Computed values

CdCr4CuSe8 [F-43m] by r2SCAN → logarithmic derivative of the magnetic moment with respect to volume 0.55, bulk modulus 74.8 GPa